{"compound": "trigonal MgGeTeO6", "space_group": "P-31c, No. 163", "system": "F_{O} center", "method": "r2SCAN with HSE06 band edges", "ZPL position for hole capture by a center of charge 0 [eV]": 3.73, "Franck–Condon relaxation energy on hole trapping by the 0 charge state [eV]": 1.61, "average vibrational quantum for hole capture by a center of charge 0 [meV]": 60, "lower bound on the Huang–Rhys factor S for hole capture in charge state 0": 26.8, "classical barrier ΔEb for non-radiative hole capture in the 0 charge state [eV]": 0.70, "emission maximum assuming radiative hole capture by a center of charge 0 [eV]": 2.12}
{"compound": "cubic magnesium tin oxide (Mg6SnO8)", "space_group": "Fm-3m, No. 225", "system": "Co_{Sn} center", "method": "r2SCAN with HSE06 band edges", "remark": "The perfect crystal gains by a distortion that a defect or a carrier set off in another calculation, so it is probably unstable at 0 K, and these numbers are for the undistorted form; Its formation energy is below zero at every Fermi level, so either the crystal takes up this defect in bulk, or a competing phase that would limit it isn't listed", "ZPL of the conduction-band-to-defect transition (initial charge state 0) [eV]": 3.01, "Franck–Condon shift for electron capture at charge 0 [eV]": 0.87, "average phonon energy for electron capture in charge state 0 [meV]": 75, "lower limit of the Huang-Rhys parameter for electron capture at q = 0": 11.6, "classical electron capture barrier ΔEb (initial charge 0) [eV]": 1.31, "luminescence band maximum for radiative capture of an electron by the defect with charge 0 [eV]": 2.14}
{"compound": "monoclinic calcium indium fluoride (CaInF5)", "space_group": "C2/c, No. 15", "system": "F_{i} center", "method": "r2SCAN with HSE06 band edges", "ZPL of the conduction-band-to-defect transition (initial charge state 0) [eV]": 5.46, "Franck–Condon shift for electron capture at charge 0 [eV]": 3.58, "luminescence band maximum for radiative capture of an electron by the defect with charge 0 [eV]": 1.88, "emission linewidth at room temperature for electron capture by the 0 charge state [eV]": 1.07}
{"compound": "orthorhombic ordered Mg0.5Cd0.5Te", "space_group": "Pmn21, No. 31", "system": "V_{Mg} center", "method": "r2SCAN+rVV10 with HSE06 band edges", "remark": "further charges may be stable", "ZPL of the conduction-band-to-defect transition (initial charge state -1) [eV]": 1.31, "Franck–Condon shift for electron capture at charge -1 [eV]": 0.36, "average phonon energy for electron capture in charge state -1 [meV]": 21, "lower limit of the Huang-Rhys parameter for electron capture at q = -1": 17.4, "classical electron capture barrier ΔEb (initial charge -1) [eV]": 0.62, "luminescence band maximum for radiative capture of an electron by the defect with charge -1 [eV]": 0.95}